crystal	symmetry	system	method	remark	result
triclinic C4H14MnN8O6	P-1, triclinic	-	r2SCAN+rVV10	-	Θ_CW -3.9 K
tetragonal Cl6KPuSn	P4_2nm, tetragonal	-	r2SCAN+U	-	Pu atomic magnetic moment μ(Pu) 4.72 μB
LaAg3Sn2	C2/m	-	r²SCAN	-	reflectance at 450 nm 54 %; reflectance at 550 nm 55 %; reflectance at 633 nm 56 %; reflectance at 650 nm 56 %
trigonal cobaltic chloride (CoCl3)	P-31m, trigonal	two-dimensional (2D) nanosheet, 1 layer	HSE06+BSE	-	electron–hole binding energy of the lowest direct excitonic state 1.886 eV; lowest optically allowed excitonic transition energy 2.451 eV
Sr2MnRh3Ge4	P-4m2	-	r²SCAN	-	EFG tensor eigenvalue V_zz for Sr 1.77 ×10²¹ V/m²; η_Q(Sr) 0.26; size of the Sr NMR quadrupolar coupling C_Q 13.1 MHz; frequency of the uppermost Sr NQR line 2.17 MHz; EFG tensor eigenvalue V_zz for Mn 3.39 ×10²¹ V/m²; η_Q(Mn) 0.00
monoclinic K3Mn2Se6U	C2/m, monoclinic	-	r2SCAN+rVV10	-	opposite-spin valence band edge below the VBM 1.05 eV; opposite-spin CBM relative to the overall CBM 0.62 eV
monoclinic H2KO3PS	Cm, monoclinic	-	r2SCAN50	-	computed E_gap 8.73 eV
rhombohedral Ge3La8PTe4	R-3m, rhombohedral	-	r2SCAN+rVV10	-	La 5d partial density of states at the Fermi level per eV per La atom 0.30; La 4f partial density of states at the Fermi level per eV per La atom 0.032; Ge 4s partial density of states at the Fermi level per eV per Ge atom 0.001; Ge 4p partial density of states at the Fermi level per eV per Ge atom 0.094; P 3p partial density of states at the Fermi level per eV per P atom 0.030; Te 5s partial density of states at the Fermi level per eV per Te atom 0.001
orthorhombic BaIn5Rh2	Immm, orthorhombic	-	r²SCAN	-	hyperbolic bandwidth 0.00 eV; interband ε_2 averaged over 800–2500 nm 35
triclinic C14H18O10S2	P-1, triclinic	-	r2SCAN+rVV10	-	electron band mass 12.00 m₀
orthorhombic GaMg5Pt6	Immm, orthorhombic	-	r²SCAN	-	plasma energy ħω_p 6.39 eV; Fermi velocity v_F (rms) 11.2 ×10⁵ m/s; interconnect figure of merit ρλ 13.9 ×10⁻¹⁶ Ω m²; smallest principal plasma frequency 5.24 eV; largest principal value of ω_p 7.95 eV; electrical resistivity times electron mean free path (ρ·λ) for transport along the best axis 8.95 ×10⁻¹⁶ Ω m²
KHgSbTe3	P21/c	-	r²SCAN	-	clamped-ion permittivity ε_∞ computed with the r2SCAN functional 9.19
Ta3N5	Cmcm	interstitial Ta	HSE06	-	charge-state transition level (5+/4+) referenced to the VBM 1.58 eV; charge-state transition level (5+/4+) under the CBM 0.66 eV; charge-state transition level (4+/3+) referenced to the VBM 1.81 eV; charge-state transition level (4+/3+) under the CBM 0.42 eV; charge-state transition level (3+/1+) referenced to the VBM 2.00 eV; charge-state transition level (3+/1+) under the CBM 0.24 eV
MgIr4ZnGa2	P4/mmm	(101) surface, ending in half a plane of MgZn over 2 Ir	r²SCAN	-	surface energy 2.38 J m-2
monoclinic potassium hexabromohafnate (K2HfBr6)	C2/m, monoclinic	-	PET-MAD-S 1.6 (machine-learned potential)	-	enthalpy of formation -1.96 eV per atom
orthorhombic Au4Ge4La3	Immm, orthorhombic	-	r²SCAN	-	interband ε_2 averaged over 800–2500 nm 29
monoclinic Cu2In2STe3	C2, monoclinic	vacant S site	HSE06	-	charge-state transition level (0/1−) referenced to the VBM 0.94 eV; charge-state transition level (0/1−) under the CBM 0.06 eV
tetragonal As4BeGe2Zn	I-4, tetragonal	vacant As site	r2SCAN with HSE06 band edges	further charges may be stable	ZPL (e⁻ capture at q = 0) 0.80 eV; d_FC (electron capture, initial charge state 0) 0.20 eV; avg. phonon energy (e⁻ capture at q = 0) 26 meV; Huang–Rhys factor S (lower bound, electron capture, q = 0) 7.6; classical electron capture barrier ΔE_b (initial charge 0) 0.46 eV; PL peak position for radiative electron capture by the 0 charge state 0.60 eV
cubic AgAlScZn	F-43m, cubic	+1% biaxial strain in the (001) plane	LDA	-	volume per atom 16.1 Å3/atom
Co4Pd3	I4/mmm	-	r²SCAN	-	computed E_gap 0.00 eV
trigonal As2C2Nb3Ta	P3m1, trigonal	-	r²SCAN	-	occupied As 4s band centre relative to E_F -12.08 eV; As 4p orbital occupancy per atom 3.6; occupied As 4p band centre relative to E_F -4.15 eV
perovskite lanthanum rhodium oxide	-	Rh-on-La antisite, in the growth that favours it most	r2SCAN with HSE06 band edges	-	ΔE_f(q = +1) with the Fermi energy at the VBM 2.77 eV; ΔE_f(q = 0) with the Fermi energy at the VBM 1.81 eV; ΔE_f(q = -1) with the Fermi energy at the VBM 3.38 eV; ΔE_f(q = -2) with the Fermi energy at the VBM 5.69 eV
orthorhombic Ag3Au4Co2In	Amm2, orthorhombic	-	PBEsol+DMFT	not the ground state	largest paramagnetic-state d-shell local moment at long times 1.781 μB; maximum equal-time d-shell moment 1.922 μB
Si2N2O	Cmc21	N on O's site next to a vacancy of O	HSE06	shallow levels aren't counted	highest stable charge state 2 e; minimum stable charge -2 e
Ca4P2BrI	R-3m	-	r2SCAN+rVV10	-	computed minimum vertical band gap 2.151 eV
cubic CoRu7	Fm-3m, cubic	-	TM	-	volume per atom 13.2 Å3/atom
rhombohedral PS2Zr2	R-3m, rhombohedral	-	r2SCAN+rVV10	-	N(E_F) 0.34 per eV per atom
Ni3SnS4	C2	-	r²SCAN	has imaginary modes; may be too low, without LO-TO splitting	highest lattice vibrational frequency 337 cm⁻¹
cubic cesium magnesium ferrocyanide (Cs2MgFe(CN)6)	Fm-3m, cubic	p-type carriers	r2SCAN+SOC	-	largest ratio of power factor to scattering time at 300 K 19 ×10¹⁰ W/(m K² s); largest ratio of power factor to scattering time at 600 K 25 ×10¹⁰ W/(m K² s); largest ratio of power factor to scattering time at 900 K 24 ×10¹⁰ W/(m K² s)
AuIBr	P-1	-	r2SCAN+rVV10	-	real permittivity ε′ at 633 nm 4.3; imaginary part of the relative permittivity at 633 nm 3.2
fergusonite yttrium orthoniobate	-	N substituting for O, site 8f at 0.25 0.47 0.2, in the growth that favours it most	r2SCAN with HSE06 band edges	-	ΔE_f(q = +3) with the Fermi energy at the VBM -2.18 eV; ΔE_f(q = +2) with the Fermi energy at the VBM -1.10 eV; ΔE_f(q = 0) with the Fermi energy at the VBM 2.65 eV; ΔE_f(q = -1) with the Fermi energy at the VBM 4.50 eV
tetragonal AgBr2Cs	P4/mmm, tetragonal	-	PET-OMAD-S (machine-learned potential)	doubtful: the cell and its end members may not have kept one structure	ΔE_mix vs. Fm-3m AgBr and Fm-3m CsBr 284.4 meV/atom